First-principles data

Task: estimate the r2SCAN result for SbO(AsO4) (C2/c).
Answer: isochoric specific heat at 298 K 0.444 J/(g K)

Task: estimate the r2SCAN+rVV10 result for R-3 ZnTiO3(0001) on Pnma ThS2(001).
Answer: work of separation 1.39 J/m², shortest distance across 2.31 Å and interface dipole -1.16 eV

Task: estimate the r2SCAN+rVV10 result for NiMnS2 (P63mc).
Answer: largest atomic moment 4.15 μB, magnetisation 0.57 T and lead of parallel spins over the best other order 51 meV per magnetic atom

Task: estimate the r2SCAN+rVV10 result for Rb2ThI2Cl4 (I4/mmm, tetragonal).
Answer: mean Bader basin volume (Rb) 31.8 Å³, mean Bader basin volume (Th) 20.5 Å³, mean Bader basin volume (I) 51.0 Å³ and mean Bader basin volume (Cl) 36.2 Å³

Task: estimate the LDA result for Hf4AlC2As (P-6m2, hexagonal).
Answer: density of states within about 0.2 eV of the Fermi level 0.442 states/eV per atom

Q: What does r2SCAN give for the (331) surface of MgAgSb (F-43m)?
A: The surface energy is 0.45 J/m2.

Q: What does HSE06 with spin–orbit coupling give for p-type conduction in Zr2TiNi4Sb4 (I-42m, tetragonal)?
A: The Seebeck coefficient at 900 K (doping 1e+18 per cm³) is 45 μV/K, the Seebeck coefficient at 900 K (doping 1e+19 per cm³) is 390 μV/K, the Seebeck coefficient at 900 K (doping 1e+20 per cm³) is 289 μV/K and the Seebeck coefficient at 900 K (doping 1e+21 per cm³) is 139 μV/K.

Q: What does r2SCAN give for Hf(CN2)2 (hafnium carbodiimide) (Pbcn, orthorhombic)?
A: The bulk modulus is 18 GPa.

Q: What does r2SCAN give for Ca2Cu2Ga (Immm, orthorhombic)?
A: The electron phonon coupling lambda is 0.32, the three lowest branches share of lambda is 36 %, the superconducting temperature is 0.00 K, the superconducting temperature anisotropic is 0.00 K, the Sommerfeld coefficient with phonon enhancement is 6.2 mJ/(K² mol of formula units) and the states of both spins at Fermi level is 0.40 per eV per atom.

Task: estimate the ωB97X result for K2AuI (Fm-3m, cubic).
Answer: computed smallest direct gap 6.842 eV

Q: What does r2SCAN give for Sr8Cu3In4N5 (Immm, orthorhombic)?
A: The width of hyperbolic range is 0.68 eV and the mean interband ε2 from 800 to 2500 nm is 4.2.

Task: estimate the r2SCAN+rVV10 result for melt-quenched amorphous Hf0.38Al0.34Si0.28O1.83 (remark: a learned potential made the glass).
Answer: density 5.404 g/cm³, Young's modulus 110.971 GPa, mean coordination of the cations 4.995, mean bond length 1.902 Å and formation energy -3.310 eV/atom

Q: What does r2SCAN+D3(BJ) give for Pt3TeS2Se3 (P3m1, trigonal) (remark: without LO-TO splitting)?
A: The highest zone-center phonon frequency is 321 cm-1.

Q: What does r2SCAN give for Ba2Cu(AsO4)2 (C2/m, monoclinic)?
A: The mean electron effective mass is 11.00 m_e.

Q: What does r2SCAN+rVV10 give for SnGe4C (I-4m2, tetragonal) (remark: doubtful: it includes the strain energy of another functional's geometry)?
A: The formation energy is 0.50 eV/atom.

Q: What does r2SCAN give for Cu5Ag2 (C2/m, monoclinic)?
A: The resistivity times mean free path along worst axis is 8.81 ×10⁻¹⁶ Ω m².